At the DFT (LDA) level, ScCo2Si2 (scandium cobalt silicide) (space group I4/mmm) shows a volume of the conventional unit cell (10 atoms) of 128.9 Å³.

At the DFT-r2SCAN level, C3 O1 Zr4 (space group Pm-3m) shows a cell volume V of 102.2 Å³ and a number of formula units Z of 1.

According to MACE-MPA-0 (machine-learned potential), Os1 Se1 Te1 (space group Pmn21) has a volume of the unit cell of 126.8 Å³ and a number of atoms in the cell of 6.

According to r²SCAN+U, LiCoF4 (lithium cobalt fluoride) (space group P21/c) has a unit cell volume (Z = 2) of 127.8 Å³.

At the WC level, Be3La2As4 (space group P-6m2) shows a cell volume of 212.2 Å³ and a number of atoms in the cell of 9.

At the DFT (LDA) level, zinc-blende CdTe (space group F-43m) shows a unit cell volume (8 atoms) of 264.9 Å³.

At the DFT-r2SCAN level, A15 Zr3Sn (space group Pm-3n) shows a unit-cell volume (Z = 2) of 179.2 Å³.

At the DFT-PBE level, Ge3 N4 (space group I-43d) shows a cell volume V (28 atoms) of 331.1 Å³ and a volume per atom of 11.82 Å³.